Calculated properties

We ran PBEsol on the bismuth tungsten oxide Bi2WO6 (space group Cmce, no. 64) and found that its unit cell volume (36 atoms) is 480.8 Å³.
When MgHg2Zn2Se5 (space group I-4m2) is calculated with HSE06, the volume of the unit cell is 523.9 Å³ and the number of atoms in the cell is 20.
When the yttrium gallium nitride YGa3N4 (space group P-6m2, no. 187) is calculated with PBE, the cell volume (Z = 1) is 104.7 Å³.
When the Ba-Au-Sn compound BaAuSn (space group Pnma, no. 62) is calculated with PBEsol, the unit cell volume is 330.2 Å³ and the number of atoms in the cell is 12.
We ran PBE on InAlPSb (space group R3m) and found that its unit cell volume (hexagonal axes, 12 atoms) is 338.6 Å³.
We ran HSE06 on Rb2CdCl2Br2 (space group I4/mmm, no. 139) and found that its unit cell volume (Z = 2) is 477.7 Å³ and its volume per atom is 34.12 Å³.
When rock-salt TaC (space group Fm-3m, no. 225) is calculated with r2SCAN, the volume of the unit cell is 88.83 Å³, the number of formula units Z is 4 and the volume per atom is 11.10 Å³.
When the Fe-Co compound Fe6Co (space group I4/mmm, no. 139) is calculated with r2SCAN, the cell volume is 162.3 Å³ and the number of atoms in the cell is 14.
We ran r2SCAN on the yttrium lanthanum oxide YLa3O6 (space group R-3, no. 148) and found that its volume of the unit cell (hexagonal axes) is 529.0 Å³ and its number of formula units Z is 3.
We ran PET-OMat-S (machine-learned potential) on the titanium iridium nitride Ti2IrN (space group R-3m, no. 166) and found that its unit cell volume (hexagonal axes, 12 atoms) is 149.9 Å³.
When BaGeP (space group Pmma) is calculated with r²SCAN+rVV10, the unit-cell volume is 168.8 Å³ and the number of formula units Z is 2.
When Pb2Mg2SeTe3 (space group Pmmm, no. 47) is calculated with r2SCAN, the unit cell volume is 237.5 Å³ and the number of formula units Z is 1.
We ran r2SCAN on hcp Hf (space group P6_3/mmc, no. 194) and found that its unit cell volume is 44.53 Å³, its number of atoms in the cell is 2 and its volume per atom is 22.26 Å³.
We ran MACE-MPA-0 (machine-learned potential) on Ca2AgO6I (space group Fm-3m, no. 225) and found that its cell volume is 558.6 Å³ and its number of atoms in the cell is 40.
When the francium nickel fluoride Fr2NiF4 (space group I4/mmm, no. 139) is calculated with r2SCAN, the cell volume is 355.3 Å³, the number of atoms in the cell is 14 and the volume per atom is 25.38 Å³.
When Mo2Co5Ir (space group Amm2) is calculated with r2SCAN, the volume of the unit cell is 193.9 Å³, the number of atoms in the cell is 16 and the volume per atom is 12.12 Å³.